DFT results

- Si2S (P63/mmc): r2SCAN+D4 formation energy from the elements 0.04 eV atom⁻¹
- zirconium aluminum nitride Zr₃Al₂N (#213): DFT (r2SCAN) volume 16.8 A^3/atom
- SnGeTiO₆ (#149): SOGGA11 wavenumber of the lowest-lying optical phonon at the Brillouin zone centre (negative if imaginary) 107.0 cm^-1
- neptunium silicide NpSi₂ (#141): DFT (r2SCAN) unscreened plasma frequency 2.86 eV, rms band velocity at the Fermi level 2.92 ×10⁵ m/s, interconnect figure of merit ρλ 19.5 ×10⁻¹⁶ Ω m², min. plasma freq. 2.74 eV, max. plasma freq. 3.10 eV, best-axis ρλ 18.4 ×10⁻¹⁶ Ω m²